First-principles data

With DFT (r2SCAN), we obtain for MgSiF6 (No. 148) (600 K) a frequency below which heat is carried in 100 nm grains (50%) of 89 cm-1 and a frequency below which heat is carried in 100 nm grains (90%) of 482 cm-1. Calculations on Tm2O2S (P-3m1) with DFT (r2SCAN) yield a mean on site force constant (Tm) of 233 N/m, a mean on site force constant (O) of 190 N/m and a mean on site force constant (S) of 127 N/m. With rev-vdW-DF2, we obtain for Nb6Mo5Ru(001) surface (No. 71) (6.8 Å slab) a work function of 5.0 eV. With DFT (r2SCAN), we obtain for MoP2 (No. 36) a colour CIELAB (L*) of 75, a colour CIELAB (a*) of -1, a colour CIELAB (b*) of 1 and a colour CIELAB (C*) of 1. With hybrid DFT (HSE06), we obtain for YCuOTe (No. 129) an electronic permittivity of 7.36, a refractive index of 2.71, a birefringence of 0.185, a reflectance below the gap of 0.213 and an electronic polarisability of 12.1 Å³ per formula unit. Calculations on La4Ni2C5 (Pmm2) with DFT (r2SCAN) yield an elastic constant (C44) of 51.1 GPa, an elastic constant (C55) of 37.5 GPa and an elastic constant (C66) of 51.1 GPa. Calculations on ordered HgS0.2Se0.8 (No. 139) with DFT (PBEsol) (remark: without LO-TO splitting) yield a highest zone-center phonon frequency of 197 cm⁻¹. With DFT (r2SCAN), we obtain for ZrTi2Pd3 (No. 123) a permittivity at 633 nm (ε1) of -8.5 and a permittivity at 633 nm (ε2) of 14.